First-principles data

compound; symmetry; system; method; remark; result
(NH4)2PuCl6; Fm-3m; -; r2SCAN+rVV10; -; "mean Bader effective charge QB of N -1.14 e; mean Bader effective charge QB of H 0.50 e; mean Bader effective charge QB of Pu 2.18 e; mean Bader effective charge QB of Cl -0.65 e"
hafnium ruthenium boride Hf2Ru5B4; Pbam; -; DFT (r2SCAN); -; "volume-normalised absorption cross-section of a small spherical particle in water over 400–700 nm 7.6 μm²/μm³; volume-normalised absorption cross-section of a small spherical particle in water over 700–1350 nm 3.2 μm²/μm³"
lanthanum iridium tin antimonide LaIr2SnSb; P4/nmm; -; DFT (r2SCAN); -; "bare Drude plasma energy 3.62 eV; lowest unscreened intraband plasma energy over electric-field directions 2.65 eV; energy of the lowest-lying plasmon 15.69 eV; solar absorptance of an opaque sample 49 %; luminous transmittance of a 10 nm thick film 33 %; energy width ΔE of the hyperbolic window 0.00 eV"
scandium sesquiselenide; Fddd; holes in the valence band; r2SCAN + SOC; The undoped crystal's own electrons and holes change the coefficient by 10 μV/K or more up to 10¹⁸ per cm³ at 900 K, and the second set's often at heavier doping and lower temperature too. Those values hang on the gap, and on giving electrons and holes the same relaxation time. r2SCAN usually makes a gap too narrow. HSE06 gives these bands a gap of 1.30 eV; "(PF/τ)_max (300 K) 4.9 ×10¹⁰ W/(m K² s); (PF/τ)_max (600 K) 13 ×10¹⁰ W/(m K² s); (PF/τ)_max (900 K) 22 ×10¹⁰ W/(m K² s)"
Al17O21N3; P1; electron transport; HSE06 + SOC; -; "Seebeck coefficient at 600 K and a carrier concentration of 1e+18 cm⁻³ -460 μV/K; Seebeck coefficient at 600 K and a carrier concentration of 1e+19 cm⁻³ -266 μV/K; Seebeck coefficient at 600 K and a carrier concentration of 1e+20 cm⁻³ -101 μV/K"
Be4PTe2I; I-42m; -; r2SCAN+rVV10; -; K0 58 GPa
Pd-Pt-Ga compound PdPt2Ga2; R-3m; -; DFT (r2SCAN); -; "ε2 at 0.5 eV excluding the intraband (Drude) term 25; ε2 at 0.75 eV excluding the intraband (Drude) term 27; ε2 at 1 eV excluding the intraband (Drude) term 25; ε2 at 1.25 eV excluding the intraband (Drude) term 25; ε2 at 1.5 eV excluding the intraband (Drude) term 25; ε2 at 2 eV excluding the intraband (Drude) term 14"
Pd3Zn3Si; R-3m; -; DFT (r2SCAN); -; "energy width ΔE of the hyperbolic window 0.00 eV; average imaginary part of the interband relative permittivity (800–2500 nm) 41"
B20 FeGe; P213; -; DFT (PBEsol); -; "elastic shear modulus 96 GPa; E-modulus 246 GPa"
hafnium germanate; I41/a; -; DFT (r2SCAN); -; "self-trapped hole level depth 1.56 eV; stabilisation energy of the self-trapped hole relative to the delocalised hole 0.50 eV; STH level depth on oxygen 1.56 eV"
P42/mnm magnesium bismuthate (110) deposited on Fd-3m silicon(110); -; -; r2SCAN+rVV10; -; "W_sep 4.35 J m⁻²; minimum atom–atom distance between film and substrate 1.60 Å"
orthorhombic ruthenium ditelluride; -; carriers: electrons; full matrix elements in PBEsol, on HSE06's bands; -; μn computed using full matrix elements 120 cm² V⁻¹ s⁻¹
monoclinic monocalcium gallate; -; magnesium replacing gallium, reduced coordinates (0.24, 0.06, 0.37), position 4e; hybrid DFT (HSE06); -; "(2+/+) level relative to the valence band maximum 0.69 eV; (2+/+) level's depth below the conduction band minimum 4.20 eV; (+/-) level relative to the valence band maximum 1.15 eV; (+/-) level's depth below the conduction band minimum 3.74 eV"
mercury zinc sulfide Hg3Zn4S7; I-4m2; -; Stillinger-Weber (force field); -; min. optical phonon freq. at Γ (imag. as negative) 28.58 1/cm
pyrite-type magnesium ditelluride; -; (1 0 0) facet; r2SCAN+rVV10; -; valence band maximum below the vacuum level 5.29 eV
La2NiGe3; Pmm2; -; PET-OMat-S (machine-learned potential); -; min. optical phonon freq. at Γ (imag. as negative) 14.11 1/cm